Calculated properties

RbCuInCl6 [C2] by r²SCAN+rVV10 → electron DOS effective mass 6.4 mₑ, effective density of states in the conduction band at 300 K 4.1e+20 cm⁻³, splitting between the lowest CB and the next like-spin CB 2.61 eV, energy separation to the opposite-spin conduction band minimum 2.47 eV, hole mass 19 mₑ, hole density-of-states effective mass 9.3 mₑ
tetragonal ordered LiZr₀.₅Ti₀.₅RhSn [P-4m2] by r²SCAN → electron DOS effective mass 2.1 mₑ, effective density of states in the conduction band at 300 K 7.4e+19 cm⁻³, energy separation to the next conduction band 0.00 eV, hole mass 1.1 mₑ, hole density-of-states effective mass 2.1 mₑ, Nv at 300 K 7.5e+19 cm⁻³
tetragonal F₈HfLi₂Sr [I-4] by r²SCAN → electron DOS effective mass 23 mₑ, effective density of states in the conduction band at 300 K 2.7e+21 cm⁻³, energy separation to the next conduction band 0.70 eV, hole mass 26 mₑ, hole density-of-states effective mass 32 mₑ, Nv at 300 K 4.5e+21 cm⁻³
Rb2Y2ZrS6 [C2/m] by r²SCAN+rVV10 → electron DOS effective mass 1.1 mₑ, effective density of states in the conduction band at 300 K 3e+19 cm⁻³, energy separation to the next conduction band 0.31 eV, hole mass 0.87 mₑ, hole density-of-states effective mass 2.0 mₑ, Nv at 300 K 6.9e+19 cm⁻³